Computed values

[r2SCAN] Sr3Rh8B6 in Fmmm: net spin moment = 0.0 μB per atom
[r2SCAN] triclinic BiHgSn₂F₄ in P-1, triclinic: net spin moment = 0.0 μB per atom
[HSE06] hexagonal KSiBO₄ in P-6, hexagonal: net spin moment = 0.0 μB per atom
[r2SCAN+rVV10] tetragonal Co₂NiPt in I4/mmm, tetragonal: net spin moment = 1.2 μB per atom
[r2SCAN+rVV10] monoclinic BaCuTe₂ in P2₁/c, monoclinic: net spin moment = 0.0 μB per atom
[r2SCAN] orthorhombic KCuMnS₃ in Cmcm, orthorhombic: net spin moment = 0.5 μB per atom
[r2SCAN] Ta3Co4Si2 in Cm: net spin moment = 0.0 μB per atom
[r2SCAN] NaWO2N in P4mm: net spin moment = 0.0 μB per atom